First-principles data

Compound; Symmetry; Functional; Mean linear expansion coefficient α at 1000 K [10⁻⁶/K]; Mean linear expansion coefficient α at 1300 K [10⁻⁶/K]
Ir3Mn; Pm-3m; r2SCAN; 9.0; 9.1
chalcopyrite CuInSe2; I-42d; r2SCAN; 9.5; 9.5
Y2FeC4; Ibam; r2SCAN; 8.8; 8.9